AlNaSSe3Zn2 (Cm, No. 8) | HSE06 | average electron effective mass 0.19 mₑ
Na4CrRh3S8 (R-3m) | r2SCAN shifted to the HSE06 gap | calculated onset energy in excess of the band gap Eg 0.19 eV | direct-transition absorption onset at α = 10 × 10⁴ cm⁻¹ 2.66 eV | α at 589 nm (direct transitions only) 0.00 per μm | η_max of an ideal 0.5 μm thick solar cell (direct transitions only) 14.7 %
H2O6Se2Zn (P21/c, No. 14) | r2SCAN | distance to the convex hull 0.0 meV per atom | energy of cohesion 3.59 eV per atom | density ρ 4.03 g cm⁻³
palladium phosphide sulfide (PdPS) (P213, No. 198), neutral Pd-on-S antisite defect, supercell size: 24 atoms | LDA | D(E) averaged from about 0.4 eV below to about 0.4 eV above EF 0.447 states/eV per atom
AuCr4V5 (P4/mmm, No. 123) | r2SCAN | volume dependence of the magnetic moment, ∂ln m/∂ln V 3.60 | bulk modulus B 135 GPa
HfO4ScTi2 (P2/m, No. 10) | MS0 | V/N 10.6 Å³ per atom
AlC2HfNb2 (P63/mmc, No. 194) | r2SCAN | Hf-site Vzz 1.24 ×10²¹ V/m² | Hf-site field-gradient asymmetry parameter 0.00 | unsigned quadrupole coupling constant (QCC) of Hf 101 MHz | highest pure quadrupole resonance frequency of hafnium 21.7 MHz | Nb-site Vzz 3.45 ×10²¹ V/m² | Nb-site field-gradient asymmetry parameter 0.00
InSe (Pnnm), at 600 K | r2SCAN+rVV10 | a-axis κph within one 100 nm crystallite 0.83 W/mK | lattice thermal conductivity κL of an individual 100 nm crystallite along the b axis 1.6 W/mK | κL along c in a single 100 nm grain 1.7 W/mK
LaPd2TiZn (I-4m2, No. 119) | PBEsol | D(E) averaged from about 0.2 eV below to about 0.2 eV above EF 1.186 states/eV per atom
CdHg2S3 (Cc) | r2SCAN+D3(BJ)+SOC (remark: doubtful: it includes the strain energy of another functional's geometry) | enthalpy of formation -0.47 eV per atom
Si2SrZn (Pnma, No. 62) | r2SCAN | ħω_p 1.57 eV | root mean square (RMS) electron velocity on the Fermi surface 4.02 ×10⁵ m/s | interconnect figure of merit ρλ 91.9 ×10⁻¹⁶ Ω m² | minimum unscreened plasma frequency 1.05 eV | highest plasma frequency ωp in any direction 2.25 eV | ρλ along the most favorable axis 51.7 ×10⁻¹⁶ Ω m²
dinickel silicide (Ni2Si) (P4/nmm, No. 129), (100)-oriented surface, 15.3 Å thin film | LDA (remark: doubtful: it includes the strain energy of another functional's geometry) | surface energy γ 2.23 J m⁻²
ClFO2S (Pca21, No. 29) | r2SCAN+rVV10 | calculated band-gap energy 5.49 eV
barium hexaselenohypodiphosphate (Ba2P2Se6) (P21/c, No. 14), Sb-on-Se substitution, Wyckoff position 4e (0.33, 0.52, 0.26), at the chemical potential limit most favorable to the defect | r2SCAN+rVV10 with HSE06 band edges | formation energy in the +3 charge state with the Fermi level at the valence band maximum 0.02 eV | formation energy in the +2 charge state with the Fermi level at the valence band maximum 0.33 eV | formation energy in the +1 charge state with the Fermi level at the valence band maximum 0.72 eV | formation energy in the 0 charge state with the Fermi level at the valence band maximum 1.73 eV | formation energy in the -1 charge state with the Fermi level at the valence band maximum 3.13 eV
BiC2InTi4 (P-6m2, No. 187) | r2SCAN | modulus of elasticity in shear 81.9 GPa | E-modulus 203 GPa | ν 0.24 | density ρ 7.24 g cm⁻³ | bulk modulus B 129 GPa | Ranganathan–Ostoja-Starzewski anisotropy index 0.08
GeRu2Ti (P4/mmm, No. 123) | r2SCAN | resistivity × MFP, worst axis 159 ×10⁻¹⁶ Ω m²
AgAlZr (P-62m, No. 189) | PBEsol (remark: without LO-TO splitting) | highest-frequency Γ mode without LO–TO splitting 320 cm^-1
I8In3SnTl3 (R-3m, No. 166) | r2SCAN+rVV10 | shortest Sn–I distance 3.22 Å | shortest In–I distance 3.43 Å | shortest Tl–I distance 3.46 Å
bixbyite indium oxide (Ia-3, No. 206), Ba-on-In substitution, at (0, 0, 0), Wyckoff 8a | HSE06 (remark: further charges may be stable) | emission bandwidth at 300 K for electron capture by a center of charge 0 0.63 eV
cesium silver bismuth chloride double perovskite (110) surface | the study of adsorption in HSE06+D4 (starting from r2SCAN+rVV10's structures) | E_ads of CO (HSE06+D4) -0.362 eV
AuCu4Zn (P21/m, No. 11) | r2SCAN | Cu 3d orbital occupancy per atom 9.8 | centroid of the occupied Cu 3d PDOS (EF = 0) -2.95 eV | Au 5d orbital occupancy per atom 9.7 | centroid of the occupied Au 5d PDOS (EF = 0) -5.25 eV | Zn 3d orbital occupancy per atom 10 | centroid of the occupied Zn 3d PDOS (EF = 0) -7.70 eV
AsHfS (Immm, No. 71) | r2SCAN | ħω_p 1.95 eV | root mean square (RMS) electron velocity on the Fermi surface 4.06 ×10⁵ m/s | interconnect figure of merit ρλ 58.4 ×10⁻¹⁶ Ω m² | minimum unscreened plasma frequency 0.86 eV | highest plasma frequency ωp in any direction 3.05 eV | ρλ along the most favorable axis 25.2 ×10⁻¹⁶ Ω m²
AlCOSc (P63mc, No. 186), B-on-C substitution, at the chemical potential limit most favorable to the defect | r2SCAN with HSE06 band edges | formation energy in the +1 charge state with the Fermi level at the valence band maximum 1.88 eV | formation energy in the 0 charge state with the Fermi level at the valence band maximum 2.12 eV | formation energy in the -1 charge state with the Fermi level at the valence band maximum 2.96 eV
BaCu4Sb2 (Cmmm, No. 65) | r2SCAN | lowest q = 0 optical phonon frequency ν_opt (minus sign if imaginary) -46.65 cm^-1
Fm-3m Al(110) on P21/c GeS2(001) | r2SCAN+rVV10 | shortest distance across the interface 2.22 Å | interfacial dipole energy -0.705 eV
Ca4O7V3 (R-3, No. 148) | r2SCAN+U | largest atom-resolved magnetic moment 2.23 Bohr magnetons | magnetisation μ0M 0.00 T | energy change from FM to the most stable non-FM ordering -112 meV per magnetic atom
CNSi2Ti4 (P-3m1, No. 164) | LDA | V/N 12.1 Å³ per atom
Nb2S9 (P-1, No. 2), F-on-S substitution, 2i Wyckoff site with reduced coordinates (0.4, 0.09, 0.21) | r2SCAN+rVV10 with HSE06 band edges | (+/0) CTL above the VBM 0.06 eV | (+/0) CTL below the CBM 1.98 eV | (0/−) CTL above the VBM 0.70 eV | (0/−) CTL below the CBM 1.34 eV
CsCuHgS2 (P2/c, No. 13) | r2SCAN+rVV10 | unsigned quadrupole coupling constant (QCC) of Cu 57.5 MHz | highest pure quadrupole resonance frequency of copper 29.2 MHz | S-site Vzz 5.95 ×10²¹ V/m² | S-site field-gradient asymmetry parameter 0.63 | unsigned quadrupole coupling constant (QCC) of S 9.99 MHz | highest pure quadrupole resonance frequency of sulfur 5.32 MHz
Nb2O11Sr6 (P1, No. 1) | r2SCAN (remark: signs depend on the cell's orientation) | 31 component of the linear electro-optic tensor r 0.06 pm/V | 53 component of the linear electro-optic tensor r -0.05 pm/V | 51 component of the linear electro-optic tensor r 0.03 pm/V | 33 component of the linear electro-optic tensor r -0.02 pm/V | 42 component of the linear electro-optic tensor r 0.01 pm/V | 63 component of the linear electro-optic tensor r 0.00 pm/V
Cu2At3 (Imm2) | r2SCAN+rVV10 | interband contribution to ε2 at 0.5 eV 19 | interband contribution to ε2 at 0.75 eV 6.8 | interband contribution to ε2 at 1 eV 1.9 | interband contribution to ε2 at 1.25 eV 0.92 | interband contribution to ε2 at 1.5 eV 0.70 | interband contribution to ε2 at 2 eV 0.91
O5PSb (Fddd, No. 70) | r2SCAN | calculated direct gap Eg^dir 3.35 eV | calculated band gap in the presence of spin-orbit coupling 3.35 eV